BiAlBr6 (P-1, #2) | r2SCAN+rVV10 | energy above hull: 1 meV/atom | cohesive energy: 2.93 eV/atom | density: 4.57 g/cm³ | formation energy with spin-orbit coupling: -0.985 eV/atom